tetragonal LiMg4V3O12 (#122) by HSE06 hybrid DFT => theoretical minimum direct band gap 5.12 eV, crystal density 3.36 g/cm3, ΔE vs. competing phases 4 meV/atom
monoclinic Ag3SbSe2S2 (#5) by HSE06 hybrid DFT => theoretical minimum direct band gap 0.97 eV, crystal density 5.28 g/cm3, ΔE vs. competing phases 7 meV/atom
rhombohedral Nb3P6TeO24 (#146) by HSE06 hybrid DFT => theoretical minimum direct band gap 1.12 eV
orthorhombic Cu2HgGeTe2Se2 (#42) by HSE06 hybrid DFT => theoretical minimum direct band gap 0.34 eV, theoretical band-gap energy (incl. SOC) 0.12 eV, theoretical smallest direct gap including spin–orbit coupling (SOC) 0.21 eV
TlCu2AsBr6 (R-3) by r²SCAN+rVV10 => theoretical minimum direct band gap 1.66 eV, theoretical band-gap energy (incl. SOC) 1.56 eV
orthorhombic LaCe3O4Se3 (#38) by HSE06 hybrid DFT => theoretical minimum direct band gap 1.98 eV
monoclinic CrO2F2 (#14) by HSE06 hybrid DFT => theoretical minimum direct band gap 4.21 eV, theoretical band-gap energy (incl. SOC) 4.21 eV
rhombohedral Cs2CeTe3O12 (#166) by HSE06 hybrid DFT => theoretical minimum direct band gap 3.41 eV, theoretical band-gap energy (incl. SOC) 3.37 eV, theoretical smallest direct gap including spin–orbit coupling (SOC) 3.37 eV